## MnTe2 (Pa-3, Z = 4)
Measured results
unit cell volume: 335 Å³

## Zn2In2S5 (IIIa, R3m, hexagonal axes, 27 atoms per cell, 300 K)
Measured results
unit cell volume: 594 Å³